A substitutionally disordered alloy of In₀.₉₆₇B₀.₀₃₃N [P6₃mc, no. 186] was studied in r²SCAN, where its mixing energy equals 48.7 meV/atom, its interaction parameter equals 3.022 eV per shared site, its density equals 6.87 g/cm³ and its volume above Vegard's law equals -0.1 %. Ba2PdGe3 [Fmmm] was studied in r²SCAN, where its states at the Fermi level per eV per atom of its element (Ba 5d) equals 0.49, its states at the Fermi level per eV per atom of its element (Pd 4d) equals 0.35, its states at the Fermi level per eV per atom of its element (Ge 4s) equals 0.016 and its states at the Fermi level per eV per atom of its element (Ge 4p) equals 0.55. Within r²SCAN with HSE06 band edges, interstitial S in Bi3In5S12 [C2/m] (remark: further charges may be stable) is found to have a transition level above valence band (0/-2) of 2.08 eV and a transition level below conduction band (0/-2) of 0.01 eV. NbNiSi [P4/nmm, no. 129] was studied in LDA (remark: doubtful: it includes the strain energy of another functional's geometry), where its energy of formation equals -0.75 eV per atom.